Al1 Ba3 F1 O4 (No. 62) was studied in r²SCAN, where its rigidity modulus equals 37.5 GPa, its E-modulus equals 97.5 GPa, its Poisson's ratio equals 0.30, its density equals 5.62 g/cm3, its bulk modulus equals 79.6 GPa and its universal anisotropy factor AU equals 0.15.
Within r²SCAN+rVV10, triclinic HfZrO4(001)/TaC(100) (remark: this method missed its lab check) is found to have a film's out-of-plane static permittivity of 15.4.